Compound & Space group & Functional & Remark & Result \\
\hline
HgMnSi & F-43m & DFT-PBEsol & not the ground state & cell volume 231.7 Å³; number of formula units Z 4 \\
LuY$_{2}$N$_{3}$ & No. 164 & MACE-MPA-0 (machine-learned potential) & - & unit-cell volume 86.28 Å³; number of atoms in the cell 6; volume per atom 14.38 Å³ \\
Sc$_{2}$TiAl & No. 225 & DFT-HSE06 & doubtful & conventional cell volume (16 atoms) 330.2 Å³; volume per atom 20.64 Å³ \\
cubic CaZrO3 & Pm-3m & DFT-PBEsol & - & conventional cell volume 68.80 Å³; number of atoms in the cell 5; volume per atom 13.76 Å³ \\
ThTcI & No. 166 & r2SCAN+rVV10 & - & volume of the conventional unit cell (hexagonal axes) 547.2 Å³; number of formula units Z 6; volume per atom 30.40 Å³ \\
Cs$_{2}$La$_{2}$Bi$_{2}$Se & No. 139 & PET-OMat-S (machine-learned potential) & - & unit cell volume (Z = 2) 657.1 Å³ \\
Ta2Pd3Ag & P4mm & DFT-PBEsol & - & cell volume V (Z = 1) 94.80 Å³ \\
CuIr & No. 123 & DFT-r2SCAN & - & unit cell volume (Z = 1) 26.21 Å³ \\
Au4Pd3 & Immm & DFT-PBEsol & - & cell volume V 222.4 Å³; number of formula units Z 2 \\
SrAl$_{4}$Te$_{7}$ & No. 31 & r2SCAN+rVV10 & - & unit cell volume 816.2 Å³; number of atoms in the cell 24 \\
ferroelectric LiNbO3 & R3c & MS2 & - & unit cell volume (hexagonal axes, Z = 6) 321.8 Å³; volume per atom 10.73 Å³ \\
CuHg$_{2}$BS$_{4}$ & No. 82 & DFT-r2SCAN & - & cell volume V 308.2 Å³; number of formula units Z 2 \\
MgAl$_{2}$S$_{4}$ & No. 82 & DFT-r2SCAN & - & volume of the unit cell (14 atoms) 310.4 Å³; volume per atom 22.17 Å³ \\
Sn3Sb2 & R-3m & r2SCAN+rVV10 & - & unit cell volume (hexagonal axes) 434.5 Å³; number of formula units Z 3 \\
Sc$_{2}$HfIr$_{3}$ & No. 123 & DFT-r2SCAN & - & unit cell volume (6 atoms) 101.8 Å³ \\
SrSn2 & P6/mmm & DFT (LDA) & - & volume of the unit cell 92.63 Å³; number of atoms in the cell 3 \\
La4Au2Zn3Ag3 & Fmm2 & DFT-r2SCAN & - & unit cell volume 1145 Å³; number of formula units Z 4 \\
SrMn$_{2}$O$_{4}$ & No. 15 & PET-OMat-S (machine-learned potential) & - & conventional cell volume (Z = 4) 372.4 Å³ \\
MgMnF$_{4}$ & No. 15 & r2SCAN+U & - & unit-cell volume 274.3 Å³; number of formula units Z 4 \\
ZrGeO$_{4}$ & No. 88 & DFT (LDA) & - & unit cell volume (Z = 4) 243.1 Å³; volume per atom 10.13 Å³ \\
ScZrO & No. 129 & SevenNet-0 (machine-learned potential) & - & cell volume (6 atoms) 92.86 Å³; volume per atom 15.48 Å³ \\
Zr$_{2}$Ni & No. 140 & DFT-r2SCAN & - & volume of the conventional unit cell 219.6 Å³; number of formula units Z 4 \\
C$_{12}$H$_{16}$Cl$_{4}$N$_{2}$O$_{6}$Pt & No. 2 & rVV10 & - & conventional cell volume (Z = 1) 454.0 Å³ \\
CsBa$_{2}$InPa$_{2}$O$_{9}$ & No. 164 & DFT-r2SCAN & - & unit cell volume 249.6 Å³; number of formula units Z 1; volume per atom 16.64 Å³ \\